At the r2SCAN level, tetragonal Y2Co3NiP4 (space group #115) shows a formation enthalpy of -1.0 eV atom⁻¹. At the r2SCAN+rVV10 level, orthorhombic BaB2Se4 (space group #66) shows a formation enthalpy of -0.9 eV atom⁻¹. At the revTPSS level, tolbachite (copper(II) chloride) (remark: it relaxed far from the starting structure) shows a formation enthalpy of -0.5 eV atom⁻¹. When it is measured, the formation enthalpy is -218 kJ/mol (298 K). According to r2SCAN+D4, hexagonal LiAgSe (space group #194) has a formation enthalpy of -0.6 eV atom⁻¹. At the MACE-MPA-0 (machine-learned potential) level, Fe2Rh2Pd3 (space group R3m) shows a formation enthalpy of 0.0 eV atom⁻¹. At the r2SCAN level, orthorhombic Y6CuS4 (space group #63) shows a formation enthalpy of -1.7 eV atom⁻¹. At the r2SCAN+rVV10 level, triclinic C11H16O5 (space group #2) shows a formation enthalpy of -0.4 eV atom⁻¹. According to PBEsol, Ag5Y (space group P4/mmm) has a formation enthalpy of -0.1 eV atom⁻¹. According to r2SCAN, rhombohedral AlTiN (space group #166) has a formation enthalpy of -1.3 eV atom⁻¹. At the r2SCAN level, cubic Ba2CeRuO6 (space group #225) shows a formation enthalpy of -2.8 eV atom⁻¹. According to BEEF-vdW, tetragonal Mg2CuGaSe4 (space group #121) has a formation enthalpy of -0.9 eV atom⁻¹. At the HSE06 level, tetragonal TiPtAu (space group #129) (remark: doubtful: it includes the strain energy of another functional's geometry) shows a formation enthalpy of -0.8 eV atom⁻¹. According to r2SCAN+D4, rhombohedral bismuth antimonide (space group #160) has a formation enthalpy of 0.0 eV atom⁻¹. At the r2SCAN level, orthorhombic RhIr5 (space group #65) shows a formation enthalpy of 0.0 eV atom⁻¹. At the RPA@r2SCAN level, cubic Sr2Au (space group #225) shows a formation enthalpy of -0.4 eV atom⁻¹. According to r2SCAN+U, monoclinic Mg2V4O9 (space group #15) has a formation enthalpy of -2.6 eV atom⁻¹.